Simulation summary

Pt5Ni7 [P2, No. 3]
functional: DFT (PBEsol)
magnetic moment: 6.12 μB/formula unit

Li3U3S8 [R-3m]
functional: DFT (r2SCAN)
magnetic moment: 5.00 μB/formula unit

UAsS [P4/nmm, No. 129]
functional: rVV10
magnetic moment: 2.51 μB/formula unit

Rb2BaPb2UO9 [P-3m1]
functional: hybrid DFT (HSE06)
magnetic moment: 0.00 μB/formula unit

Hf4Sn2N3 [P-6m2, No. 187]
functional: DFT (r2SCAN)
magnetic moment: 0.00 μB/formula unit

NaTa(BO3)2 [R-3, No. 148]
functional: hybrid DFT (HSE06)
magnetic moment: 0.00 μB/formula unit

MoZnInF6 [P312]
functional: r²SCAN+rVV10
magnetic moment: 3.00 μB/formula unit

Y5In2Sn [I4/mcm, No. 140]
functional: DFT (r2SCAN)
magnetic moment: 1.05 μB/formula unit